1. Th7Rh3 (P63mc): r2SCAN interband ε2 (0.5 eV) 163, interband ε2 (0.75 eV) 107, interband ε2 (1 eV) 75, interband ε2 (1.25 eV) 52, interband ε2 (1.5 eV) 39, interband ε2 (2 eV) 23
2. In2 S1 Sc2 (R-3m, no. 166), (10-17) surface plane: r2SCAN surface energy 0.8 J/m2
3. Ba4GeSi (R-3m): r2SCAN shifted to the HSE06 gap refractive index at long wavelengths 4.07, electronic permittivity 16.5, refractive index at 589 nm 3.40, birefringence at long wavelengths 0.001, birefringence at 589 nm 0.001, onset of direct absorption at 1 per μm 0.38 eV
4. Ag1 La1 Mg11 (C2/m, no. 12), (001) surface plane, outermost layer MgAg, subsurface 2 Mg and, on the other side, outermost layer 2 Mg, subsurface 2 Mg and LaMg<sub>2</sub>: r2SCAN mean surface energy 0.93 J/m², mean tensile surface stress averaged over directions 0.4 N/m
5. InP (111)B/rhombohedral InSe (0001): r2SCAN+rVV10 work of separation 0.351 J/m², shortest distance across 2.69 Å, interface dipole 0.322 eV
6. gamma-potassium carbonate: r2SCAN rms displacement along one axis at 298 K (K) 0.143 Å, rms displacement along one axis at 298 K (C) 0.114 Å, rms displacement along one axis at 298 K (O) 0.152 Å
7. kesterite CZTS, substitutional lithium on the zinc site, at the chemical potential limit most favorable to the defect: r2SCAN with HSE06 band edges formation energy with Fermi level at valence band top (charge 0) 0.86 eV, formation energy with Fermi level at valence band top (charge -1) 0.92 eV
8. Cr1 O1 S6 Y4 (Pmn2<sub>1</sub>, no. 31): r2SCAN nearest neighbours (Y–O) 2.23 Å, nearest neighbours (Cr–S) 2.39 Å, nearest neighbours (Y–S) 2.66 Å
9. Tl2PdSe2 (Pbam), holes: r2SCAN + SOC (remark: The undoped crystal's own electrons and holes change the coefficient by 10 μV/K or more up to 10²⁰ per cm³ at 300 K, up to 10²⁰ at 600 K and up to 10²¹ at 900 K, and the second set's often at heavier doping and lower temperature too. Those values, of which some even have their sign reversed, hang on the overlap, and on giving electrons and holes the same relaxation time. r2SCAN can close a real gap. HSE06 gives these bands a gap of 0.11 eV) highest power factor over relaxation time (300 K) 7.7 ×10¹⁰ W/(m K² s), highest power factor over relaxation time (600 K) 18 ×10¹⁰ W/(m K² s), highest power factor over relaxation time (900 K) 22 ×10¹⁰ W/(m K² s)
10. As2 Mg1 Se6 Zn8 (Imm2, no. 44): r2SCAN+rVV10 volume 22 Å³/atom
11. Cu1 Rh1 Se4 Sn1 (Imma, no. 74), evaluated at temperature T = 300 K: r2SCAN frequency below which heat is carried (50%) 33 cm-1, frequency below which heat is carried (90%) 76 cm-1
12. MgV2O2F6 (C2): r2SCAN+U electron density of states mass 5.5 m_e, effective density of conduction states at 300 K 3.3e+20 per cm³, distance to the next conduction band of its spin 0.41 eV, distance to the conduction bottom of the other spin 0.88 eV, hole mass 16 m_e, hole density of states mass 9.8 m_e
13. As1 Zr2 (P-62m, no. 189): r2SCAN colour CIELAB (L*) 82, colour CIELAB (a*) -3, colour CIELAB (b*) 18, colour CIELAB (C*) 18
14. FeP<sub>4</sub>O<sub>11</sub> (iron(II) ultraphosphate) (P-1, no. 2): r2SCAN+U energy above hull 0.0 meV/atom, density 2.90 g/cm³
15. I2 O8 Pu1 (P2<sub>1</sub>/c, no. 14): HSE06 calculated least direct gap 3.15 eV
16. Co1 Si2 Zr1 (Immm, no. 71): r2SCAN field gradient Vzz (Co) 1.46 ×10²¹ V/m², field gradient's asymmetry (Co) 0.29, quadrupole coupling size (Co) 14.8 MHz, highest NQR line (Co) 3.15 MHz
17. YHf2Ir3 (P4/mmm): r2SCAN permittivity at 633 nm (ε1) -2.2, permittivity at 633 nm (ε2) 19
18. CuAl5O8 (F-43m): r2SCAN density 4.22 g/cm³, energy above competing phases 115 meV/atom, cohesive energy 6.08 eV/atom
19. MgHfZnSn (Pmmm): r2SCAN quadrupole coupling size (Hf) 384 MHz, highest NQR line (Hf) 76.0 MHz, field gradient Vzz (Zn) -5.69 ×10²¹ V/m², field gradient's asymmetry (Zn) 0.76, quadrupole coupling size (Zn) 16.8 MHz, highest NQR line (Zn) 4.62 MHz
20. Fe2 Ir1 (C2/m, no. 12): r2SCAN (remark: doubtful) volume 13 Å³/atom
21. Bi1 Ir1 Se2 (R-3m, no. 166): r2SCAN+rVV10, from the Fermi surface mean plasma frequency 4.19 eV
22. Ta1 Ti2 (P2<sub>1</sub>/m, no. 11), substitutional silver on the titanium site (site 1 of 8), substituted fraction x = 1/32: PBEsol substitution energy 0.1 eV
23. Li4NiRuO6 (C2): r2SCAN+U magnetic moment 0.0 μB/atom
24. Mg1 P2 Pb1 (I-42d, no. 122): r2SCAN volume 26 Å³/atom
25. B1 Fe2 Si2 Y2 (C2/m, no. 12): r2SCAN mean Bader charge (Y) 1.71 e, mean Bader charge (Fe) -0.51 e, mean Bader charge (Si) -0.72 e, mean Bader charge (B) -0.96 e
26. Ce1 Sn3 (Pm-3m, no. 221): r2SCAN absorption of a small sphere in water (400 to 700 nm) 13 μm²/μm³, absorption of a small sphere in water (700 to 1350 nm) 3.2 μm²/μm³
27. La<sub>2</sub>P<sub>4</sub>O<sub>13</sub> (lanthanum tetraphosphate) (C2/c, no. 15), evaluated at temperature T = 300 K: r2SCAN isochoric heat capacity 1.85 MJ/(m³ K)
28. cristobalite-type germanium dioxide (P4<sub>1</sub>2<sub>1</sub>2, no. 92), germanium interstitial: r2SCAN with HSE06 band edges (remark: further charges may be stable) zero phonon line (hole capture at charge 0) 3.70 eV, relaxation energy (hole capture at charge 0) 1.34 eV, mean phonon energy (hole capture at charge 0) 46 meV, classical barrier to nonradiative capture (hole capture at charge 0) 1.04 eV, emission peak if radiative (hole capture at charge 0) 2.36 eV, emission width at 300 K (hole capture at charge 0) 0.69 eV
29. Au1 Ge3 Sr3 (C2/m, no. 12): r2SCAN calculated band gap 0.0 eV
30. TaAs<sub>2</sub> (tantalum diarsenide) (C2/m, no. 12), (10-1) surface plane, outermost layer As, subsurface As and Ta: r2SCAN work function 5.0 eV
31. Ga2 Pd1 Sr1 (R-3m, no. 166): r2SCAN mean Bader basin volume (Sr) 21.0 Å³, mean Bader basin volume (Pd) 25.3 Å³, mean Bader basin volume (Ga) 22.1 Å³
32. Ni2Pd13 (P-1): r2SCAN elastic constant (C11) 271 GPa, elastic constant (C12) 128 GPa, elastic constant (C13) 144 GPa, elastic constant (C22) 288 GPa, elastic constant (C23) 129 GPa, elastic constant (C33) 266 GPa